Computed values

| formula | symmetry | method | D<sub>calc</sub> [g cm⁻³] | mean nearest-neighbour (NN) spacing [angstrom] | unit-cell parameter a [angstrom] | lattice constant c [angstrom] | Hf-site bond length averaged over the 12 nearest neighbours [angstrom] |
|---|---|---|---|---|---|---|---|
| ordered Ti<sub>0.5</sub>Hf<sub>0.5</sub>CuGe<sub>2</sub> | P4mm | r2SCAN meta-GGA | 8.624 | 2.573 | 3.724 | 8.939 | 2.895 |